| crystal | space group | case | theory | remark | result |
|---|---|---|---|---|---|
| ErKO₂ | #166 | O monovacancy | r2SCAN with HSE06 band edges | further charges may be stable | unpaired-electron count n_unp at a net charge of +2 0.00; unpaired-electron count n_unp at a net charge of +1 1; unpaired-electron count n_unp at a net charge of 0 0.00 |
| akimotoite (MgSiO₃) | #148 | Yb substitutional on Mg | r2SCAN with HSE06 band edges | - | unpaired-electron count n_unp at a net charge of +2 2; unpaired-electron count n_unp at a net charge of +1 1; unpaired-electron count n_unp at a net charge of 0 0.00 |
| pucherite (VBiO₄) | - | Ni substitutional on vanadium | r2SCAN with HSE06 band edges | further charges may be stable | unpaired-electron count n_unp at a net charge of +2 1; unpaired-electron count n_unp at a net charge of -3 2 |
| cubic BaF₂ | - | Cl substitutional on F | r2SCAN with HSE06 band edges | further charges may be stable | unpaired-electron count n_unp at a net charge of +3 1; unpaired-electron count n_unp at a net charge of +2 0.00; unpaired-electron count n_unp at a net charge of 0 0.00; unpaired-electron count n_unp at a net charge of -1 1 |
| Ga₂MgSiN₄ | #121 | vanadium substitutional on Mg | r2SCAN with HSE06 band edges | - | unpaired-electron count n_unp at a net charge of +3 0.00; unpaired-electron count n_unp at a net charge of +2 1; unpaired-electron count n_unp at a net charge of +1 2; unpaired-electron count n_unp at a net charge of 0 3 |
| ordered In₀.₅Al₀.₅P | #115 | P on the Al site | r2SCAN with HSE06 band edges | - | unpaired-electron count n_unp at a net charge of +2 0.00; unpaired-electron count n_unp at a net charge of +1 1; unpaired-electron count n_unp at a net charge of 0 0.00; unpaired-electron count n_unp at a net charge of -1 1 |
| ordered CdSe₀.₂S₀.₈ | #160 | Se self-interstitial | r2SCAN+rVV10 with HSE06 band edges | - | unpaired-electron count n_unp at a net charge of +2 0.00; unpaired-electron count n_unp at a net charge of +1 1; unpaired-electron count n_unp at a net charge of 0 0.00 |
| ordered Cd₀.₂Zn₀.₈Te₀.₈S₀.₂ | #44 | Ce substitutional on Cd | r2SCAN+rVV10 with HSE06 band edges | further charges may be stable | unpaired-electron count n_unp at a net charge of +1 1; unpaired-electron count n_unp at a net charge of 0 2 |
| hexagonal La₂O₃ | - | interstitial Au atom | r2SCAN with HSE06 band edges | further charges may be stable | unpaired-electron count n_unp at a net charge of +3 0.00; unpaired-electron count n_unp at a net charge of +2 1; unpaired-electron count n_unp at a net charge of +1 0.00; unpaired-electron count n_unp at a net charge of -1 0.00 |